First-principles data

Calculations on Sc₃Zn (space group I4/mmm, #139) with AM05 yield a cell volume V (Z = 2) of 164.3 Å³ and a volume per atom of 20.54 Å³.
Calculations on HfTiSi₂O₈ (space group I4̄m2, #119) with vdW-DF2 yield a cell volume V of 262.4 Å³ and a number of atoms in the cell of 24.
With rev-vdW-DF2, we obtain for HfTi₂Se₆ (space group C2/m, #12) a cell volume V (18 atoms) of 407.1 Å³.
With MACE-MPA-0 (machine-learned potential), we obtain for CuInSSe (space group Pmm2, #25) a cell volume V (Z = 1) of 94.40 Å³.
Calculations on 2H-WSe2 (space group P63/mmc) with r2SCAN+rVV10 yield a cell volume V (6 atoms) of 124.1 Å³ and a volume per atom of 20.68 Å³.
With DFT (r2SCAN), we obtain for Ti₅NiSb₂ (space group I4/mcm, #140) a cell volume V (32 atoms) of 552.3 Å³ and a volume per atom of 17.26 Å³.
With DFT (PBEsol), we obtain for inverse perovskite Ti₃AlN a cell volume V (Z = 1) of 68.20 Å³ and a volume per atom of 13.64 Å³.
With r2SCAN+rVV10, we obtain for ZnSb₂H₄F₁₆ (space group P1̄, #2) a cell volume V of 261.7 Å³ and a number of formula units Z of 1.